Compound; Space group; Case; Method; Remark; Result
Co1 Pd2 Sn6; No. 14; -; DFT-r2SCAN; -; "Sn 5p electron count per atom (filled states) 2.5; DOS-weighted average of E − EF over occupied Sn 5p states -3.47 eV"
Fe1 Na3 Se3; No. 14; -; r²SCAN shifted to the HSE06 gap; -; "computed absorption onset relative to the band gap 0.01 eV; direct absorption onset at α = 10 μm⁻¹ 2.51 eV; direct contribution to the absorption coefficient at 589 nm 0.00 per μm; ideal solar cell efficiency η (thickness L = 0.5 μm, direct absorption) 14.8 %"
O9 P2 Ti2; No. 2; lithium interstitial; r²SCAN with HSE06 band edges; further charges may be stable; "no-phonon line energy for hole trapping by the defect in charge state 0 3.49 eV; relaxation energy for hole capture in charge state 0 0.93 eV; mean energy of the phonons coupled to hole capture by a centre of charge 0 108 meV; lower bound on the Huang–Rhys factor S for hole capture in charge state 0 8.6; ΔEb (classical, nonradiative hole capture, q = 0) 1.77 eV; luminescence band maximum for radiative capture of a hole by the defect with charge 0 2.56 eV"
Co1 Cu1 Ga1 Zn1; No. 99; -; DFT-r2SCAN; -; "reflectance at a wavelength of 450 nm 49 %; reflectance at a wavelength of 550 nm 45 %; reflectance at a wavelength of 633 nm 57 %; reflectance at a wavelength of 650 nm 58 %"
KHS2O7; P21/c; -; DFT-r2SCAN; -; "Fröhlich α (electrons) 3.96; polaron binding energy E_pol (electron) 192 meV; polaronic electron mass 1.7 m0; Fröhlich α (holes) 24.7; effective LO phonon energy ħω_LO 46 meV"
Pd4 Sb4 Ti1 Zr2; No. 121; -; DFT-r2SCAN; -; "hydrostatic pressure coefficient of the energy gap 12.3 meV/GPa; computed V(dE_g/dV) -1.39 eV; computed direct-gap volume deformation potential aV -1.11 eV; incompressibility K 113 GPa"
CuAlSe₂(110)/AlAs(110) stack; -; -; r²SCAN+rVV10 with HSE06 band edges; -; "VBO (CuAlSe₂ relative to AlAs) -0.219 eV; CBO (CuAlSe₂ relative to AlAs) 0.110 eV"
Ba1 Ca1 N2 Rh2; No. 115; -; DFT-r2SCAN; -; bulk modulus B0 108 GPa